Calculated properties

Within r²SCAN+U, monoclinic cobalt fluoride (CoF3) (C2/c) is found to have a density of 4.01 g cm⁻³. Measurements on CoF3 (R-3c) find a density of 3.89 g/cm³ (293 K).